First-principles data

Task: estimate the r2SCAN+U and HSE06 result for rhombohedral lanthanum orthoferrite (remark: has imaginary modes).
Answer: highest longitudinal-optic (LO) polar mode frequency 667 1/cm

Q: What does DFT (r2SCAN) give for RbOH·H2O (Cmc2_1)?
A: The highest longitudinal-optic (LO) polar mode frequency is 3705 1/cm.

Task: estimate the r2SCAN and HSE06 result for BaCaCuO3 (C2/m).
Answer: highest longitudinal-optic (LO) polar mode frequency 610 1/cm

Task: estimate the PBEsol+U result for CuMnO3 (P-1).
Answer: highest longitudinal-optic (LO) polar mode frequency 681 1/cm

Task: estimate the DFT (r2SCAN) result for K3NaTh2O6 (C2/c).
Answer: highest longitudinal-optic (LO) polar mode frequency 558 1/cm

Task: estimate the r2SCAN and r2SCAN+rVV10 result for BaB2Se4 (Cccm).
Answer: highest longitudinal-optic (LO) polar mode frequency 623 1/cm

Q: What does DFT (r2SCAN) give for Dy2Ti2O7 (dysprosium titanate) (Fd-3m)?
A: The highest longitudinal-optic (LO) polar mode frequency is 723 1/cm.

Q: What does DFT (r2SCAN) give for LaGeSbO6 (P312)?
A: The highest longitudinal-optic (LO) polar mode frequency is 721 1/cm.

Q: What does r2SCAN and r2SCAN+rVV10 give for AlSiTe3 (P-31m)?
A: The highest longitudinal-optic (LO) polar mode frequency is 375 1/cm.

Q: What does DFT (r2SCAN) give for RhF3 (rhodium trifluoride) (R-3c)?
A: The highest longitudinal-optic (LO) polar mode frequency is 610 1/cm.

Task: estimate the r2SCAN+U and HSE06 result for NaYNiWO6 (P21).
Answer: highest longitudinal-optic (LO) polar mode frequency 893 1/cm

Task: estimate the r2SCAN and HSE06 result for GdCuO2 (R-3m).
Answer: highest longitudinal-optic (LO) polar mode frequency 723 1/cm

Task: estimate the r2SCAN and PBEsol+U result for BiMnS2Br (C2/m).
Answer: highest longitudinal-optic (LO) polar mode frequency 311 1/cm

Task: estimate the PBEsol+U result for CaCuO2 (P4/mmm).
Answer: highest longitudinal-optic (LO) polar mode frequency 662 1/cm

Task: estimate the DFT (r2SCAN) result for Cd4OS3 (Pmn2_1).
Answer: highest longitudinal-optic (LO) polar mode frequency 433 1/cm

Q: What does DFT (r2SCAN) give for BaZn2Si2O7 (Cmcm)?
A: The highest longitudinal-optic (LO) polar mode frequency is 1064 1/cm.

Task: estimate the r2SCAN+U and HSE06 result for Ni2InSbO6 (R3).
Answer: highest longitudinal-optic (LO) polar mode frequency 699 1/cm

Q: What does DFT (r2SCAN) give for Ca2SeS (R-3m)?
A: The highest longitudinal-optic (LO) polar mode frequency is 318 1/cm.

Q: What does r2SCAN and r2SCAN+rVV10 give for ZnCl2 (Pna21)?
A: The highest longitudinal-optic (LO) polar mode frequency is 329 1/cm.

Task: estimate the DFT (r2SCAN) result for AgHgPS4 (Pc).
Answer: highest longitudinal-optic (LO) polar mode frequency 550 1/cm

Task: estimate the DFT (r2SCAN) result for Y2Ge2O7 (yttrium pyrogermanate) (C2/m).
Answer: highest longitudinal-optic (LO) polar mode frequency 1006 1/cm

Task: estimate the DFT (r2SCAN) result for Ca2P2S6 (P2_1/c).
Answer: highest longitudinal-optic (LO) polar mode frequency 625 1/cm

Task: estimate the DFT (r2SCAN) result for Be2TeS (I-42d).
Answer: highest longitudinal-optic (LO) polar mode frequency 578 1/cm